{"compound": "hexagonal Sr₃(BO₃)P", "space_group": "P6₃/mmc, No. 194", "system": "phosphorus on the oxygen site (P_O), in the growth limit that most favours this defect", "method": "r2SCAN with HSE06 band edges", "remark": "further charges may be stable", "energy of formation for net charge +3 with the electron chemical potential at the VBM [eV]": 0.12, "energy of formation for net charge +2 with the electron chemical potential at the VBM [eV]": 0.65, "energy of formation for net charge +1 with the electron chemical potential at the VBM [eV]": 0.96, "energy of formation for net charge 0 with the electron chemical potential at the VBM [eV]": 2.68, "energy of formation for net charge -1 with the electron chemical potential at the VBM [eV]": 4.27}
{"compound": "LaLuO3", "space_group": "Pnma", "system": "V on Lu's site, in the growth that favours it most", "method": "r2SCAN with HSE06 band edges", "energy of formation for net charge +2 with the electron chemical potential at the VBM [eV]": -4.40, "energy of formation for net charge +1 with the electron chemical potential at the VBM [eV]": -2.21, "energy of formation for net charge 0 with the electron chemical potential at the VBM [eV]": 0.62, "energy of formation for net charge -1 with the electron chemical potential at the VBM [eV]": 4.49, "energy of formation for net charge -2 with the electron chemical potential at the VBM [eV]": 11.04}
{"compound": "monoclinic LaY₇O₁₂", "space_group": "C2/c, No. 15", "system": "zirconium on the yttrium site (Zr_Y), 4b position, fractional coordinates 0, 0.5, 0, optimal growth conditions for forming the defect", "method": "r2SCAN with HSE06 band edges", "remark": "further charges may be stable", "energy of formation for net charge +1 with the electron chemical potential at the VBM [eV]": -4.00, "energy of formation for net charge -1 with the electron chemical potential at the VBM [eV]": 6.28}
{"compound": "guanajuatite (Bi₂Se₃)", "system": "native selenium interstitial (Seᵢ), in the growth limit that most favours this defect", "method": "r2SCAN+rVV10 with HSE06 band edges", "remark": "further charges may be stable", "energy of formation for net charge +4 with the electron chemical potential at the VBM [eV]": -0.63, "energy of formation for net charge +3 with the electron chemical potential at the VBM [eV]": -0.32, "energy of formation for net charge +2 with the electron chemical potential at the VBM [eV]": -0.21, "energy of formation for net charge +1 with the electron chemical potential at the VBM [eV]": 0.89, "energy of formation for net charge 0 with the electron chemical potential at the VBM [eV]": 1.10, "energy of formation for net charge -1 with the electron chemical potential at the VBM [eV]": 2.78}
{"compound": "tetradymite (Bi₂Te₂S)", "system": "native sulfur interstitial (Sᵢ), in the growth limit that most favours this defect", "method": "r2SCAN+rVV10 with HSE06 band edges", "remark": "further charges may be stable", "energy of formation for net charge +2 with the electron chemical potential at the VBM [eV]": 1.33, "energy of formation for net charge +1 with the electron chemical potential at the VBM [eV]": 1.49, "energy of formation for net charge 0 with the electron chemical potential at the VBM [eV]": 1.56, "energy of formation for net charge -2 with the electron chemical potential at the VBM [eV]": 3.71}
{"compound": "Ga7AlP8", "space_group": "F-43m", "system": "Si on Ga's site, site 4a at 0 0 0, in the growth that favours it most", "method": "r2SCAN with HSE06 band edges", "energy of formation for net charge +1 with the electron chemical potential at the VBM [eV]": -0.95, "energy of formation for net charge 0 with the electron chemical potential at the VBM [eV]": 1.28, "energy of formation for net charge -1 with the electron chemical potential at the VBM [eV]": 3.75}
{"compound": "orthorhombic Ba₃ThSe₅S₂", "space_group": "Imm2, No. 44", "system": "barium vacancy (V_Ba), Wyckoff 2a (0, 0, 0), at the chemical potential limit that most favors the defect", "method": "r2SCAN+rVV10 with HSE06 band edges", "energy of formation for net charge -2 with the electron chemical potential at the VBM [eV]": 3.42}
{"compound": "rhombohedral Mg₂BrCl₃", "space_group": "R-3m, No. 166", "system": "chlorine vacancy (V_Cl), in the growth limit that most favours this defect", "method": "r2SCAN+rVV10 with HSE06 band edges", "remark": "further charges may be stable", "energy of formation for net charge +1 with the electron chemical potential at the VBM [eV]": -2.88, "energy of formation for net charge 0 with the electron chemical potential at the VBM [eV]": 1.57, "energy of formation for net charge -1 with the electron chemical potential at the VBM [eV]": 6.60, "energy of formation for net charge -2 with the electron chemical potential at the VBM [eV]": 13.82}
{"compound": "cubic Zn₄SeS₃", "space_group": "P-43m, No. 215", "system": "native selenium interstitial (Seᵢ), in the growth limit that most favours this defect", "method": "r2SCAN with HSE06 band edges", "energy of formation for net charge +2 with the electron chemical potential at the VBM [eV]": 1.75, "energy of formation for net charge +1 with the electron chemical potential at the VBM [eV]": 1.97}
{"compound": "chalcopyrite CuAlS₂", "space_group": "I-42d, No. 122", "system": "native copper interstitial (Cuᵢ), in the growth limit that most favours this defect", "method": "r2SCAN with HSE06 band edges", "remark": "further charges may be stable", "energy of formation for net charge +1 with the electron chemical potential at the VBM [eV]": 0.44, "energy of formation for net charge 0 with the electron chemical potential at the VBM [eV]": 2.95, "energy of formation for net charge -1 with the electron chemical potential at the VBM [eV]": 5.37}
{"compound": "cubic Sc2O3", "space_group": "Ia-3", "system": "interstitial Li, in the growth that favours it most", "method": "r2SCAN with HSE06 band edges", "remark": "further charges may be stable", "energy of formation for net charge +1 with the electron chemical potential at the VBM [eV]": -3.40}
{"compound": "monoclinic RbBSe₃", "space_group": "P2₁/c, No. 14", "system": "hydrogen interstitial (Hᵢ), in the growth limit that most favours this defect", "method": "r2SCAN+rVV10 with HSE06 band edges", "energy of formation for net charge +1 with the electron chemical potential at the VBM [eV]": 1.01, "energy of formation for net charge 0 with the electron chemical potential at the VBM [eV]": 1.67, "energy of formation for net charge -1 with the electron chemical potential at the VBM [eV]": 2.42}